Calculated properties

We ran MACE-MPA-0 (machine-learned potential) on Y3BiO (space group Pm-3m) and found that its conventional cell volume (5 atoms) is 107.7 Å³.
We ran r2SCAN+rVV10 on tetragonal RhTi3H (space group P42/mmc, No. 131) and found that its cell volume is 129.5 Å³, its number of atoms in the cell is 10 and its volume per atom is 12.95 Å³.
When cubic caesium chloride (CsCl) (space group Pm-3m, No. 221) is calculated with PET-OMAD-S (machine-learned potential), the volume of the unit cell (2 atoms) is 67.08 Å³.
When RbCdF2Cl (space group P4mm) is calculated with r²SCAN, the cell volume (5 atoms) is 113.4 Å³ and the volume per atom is 22.69 Å³.